Computed values

formula; symmetry; system; theory; coherence fraction κC/(κP + κC) at 300 K from r2SCAN BTE calculations with one element's mass modified [%]; Γ_4ph/Γ_total of heat-carrying phonons at 300 K (r2SCAN, BTE, mass of one element changed) [%]; mean free path above which phonons carry half of the heat at 300 K (Boltzmann transport equation, r²SCAN, altered mass for one element) [nm]; BTE-calculated LTC along the a axis at 300 K using r2SCAN with one element assigned a different mass [W/mK]; b-axis lattice thermal conductivity at 300 K (BTE, r2SCAN) with the atomic mass of one element changed [W/mK]; κL along c at 300 K (r2SCAN BTE, mass of one atomic species changed) [W/mK]
chalcopyrite MgSnP2; -; temperature: 300, mass of: P, mass: 74.9; Boltzmann equation in r²SCAN+rVV10, with P's mass set to 74.9; 0.88; 8.9; 254.5; 16.72; 16.72; 18.19
Ca2SnO4 (calcium orthostannate); Pbam; temperature: 300, mass of: Sn, mass: 40.0; Boltzmann equation in r²SCAN, with Sn's mass set to 40; 3.64; 7.1; 24.7; 9.37; 9.43; 17.27